DFT results

r2SCAN+rVV10 run on Ga9Pd2Ca3 (Immm) finished: net moment = 0.00 μB/formula unit
revPBE run on KEuPSe4 (P21/m) (remark: in its own antiferromagnetic order) finished: net moment = 0.00 μB/formula unit
PBEsol run on NiPdCoMn (Pmm2) (remark: another spin order may be lower) finished: net moment = 6.13 μB/formula unit
r2SCAN run on Th2N2I (I4/mmm) finished: net moment = 1.0 μB/formula unit
r2SCAN+rVV10 run on In2ZnGeN4 (Pc) finished: net moment = 0.00 μB/formula unit
r2SCAN run on ZrHfZnN3 (Cm) finished: net moment = 0.00 μB/formula unit
r2SCAN+rVV10 run on ReKN2 (R-3m) finished: net moment = 0.00 μB/formula unit
r2SCAN+rVV10 run on MnClF (P3m1) finished: net moment = 0.00 μB/formula unit